Simulation summary

Calculations on C15H10BBrF2N2 (space group P-1) with HSE06 yield a calculated band-gap energy of 2.3 eV. Calculations on tetragonal CsAg₂CeF₈ (space group I422, no. 97) with r²SCAN yield a calculated band-gap energy of 0.0 eV. Calculations on a (100)-oriented tetragonal CoPt₂Cu surface (space group I4/mmm, no. 139) (slab thickness = 5.7 Å) with v2-sregTM yield a calculated band-gap energy of 0.0 eV. Calculations on cubic AlF₃ (aluminum fluoride) (space group Im-3, no. 204) with HSE06 yield a calculated band-gap energy of 10.4 eV. In experiments on AlF3 (R-3c), the band gap is 11.0 eV (approximate value). With HSE06, we obtain for KLiBe2As2 (space group P-3m1) a calculated band-gap energy of 1.9 eV. Calculations on SrCrAtO6 (space group P312) with HSE06 yield a calculated band-gap energy of 1.3 eV. With HSE06, we obtain for CeTeCl (space group Pnma) a calculated band-gap energy of 1.4 eV. With r2SCAN+U, we obtain for monoclinic Li₃Cr₂VO₆ (space group C2/m, no. 12) a calculated band-gap energy of 1.5 eV. With mBJ, we obtain for tetragonal MnRe₃Ga₄Si₄ (space group I4mm, no. 107) (under uniaxial strain of -1.5% in the [110] direction) a calculated band-gap energy of 0.2 eV. Calculations on a (110)-oriented orthorhombic CrIr₅ surface (space group Amm2, no. 38) (slab thickness = 5.7 Å) with PBEsol (remark: doubtful) yield a calculated band-gap energy of 0.0 eV. Calculations on orthorhombic GaAsO₄ (gallium arsenate) (space group Imma, no. 74) with HSE06 yield a calculated band-gap energy of 4.7 eV. With HSE06 with spin-orbit coupling, we obtain for monoclinic AsSeI (space group P2₁/c, no. 14) (r2SCAN+rVV10 optimized structure) a calculated band-gap energy of 2.0 eV.